[r²SCAN+rVV10] MgAgLaSe₃ [C2/m]: conventional cell volume (Z = 8) = 1134 Å³
[PBEsol] Zn₄CdS₂Te₃ [R3m]: conventional cell volume (hexagonal axes) = 763.6 Å³, number of formula units Z = 3
[PBE] rhombohedral chromium(III) sulfide (remark: not the ground state): conventional cell volume (hexagonal axes, Z = 6) = 529.9 Å³, volume per atom = 17.66 Å³
[PBEsol] Hg₃Be₃SeTe₅ [P3m1]: conventional cell volume (Z = 1) = 325.1 Å³
[r2SCAN] NiZr₂GeSi [C2/m]: conventional cell volume = 327.8 Å³, number of atoms in the cell = 20
[HSE06] NbRb₂SeI₂Br₃ [Fmm2]: conventional cell volume (36 atoms) = 1354 Å³
[r²SCAN+rVV10] PbC₆ClF [P1]: conventional cell volume = 253.1 Å³, number of formula units Z = 2
[r2SCAN] BaSrTi2O6 [P4/mmm]: conventional cell volume = 123.8 Å³, number of atoms in the cell = 10
[SevenNet-l3i5 (machine-learned potential)] CaH12O6Br2 [P321]: conventional cell volume (Z = 1) = 235.5 Å³
[LDA] Ca₃SbBr₃ [Pm-3m]: conventional cell volume (Z = 1) = 208.2 Å³
[r2SCAN] CaScAgSn [F-43m]: conventional cell volume (16 atoms) = 376.0 Å³
[r²SCANh] chalcopyrite ZnGeSb₂: conventional cell volume = 450.6 Å³, number of atoms in the cell = 16